## monoclinic Pb3Sn3Si4Ge2 [Cm]
HISS results
unit-cell volume: 672.2 Å³
number of formula units Z: 2
volume per atom: 28.01 Å³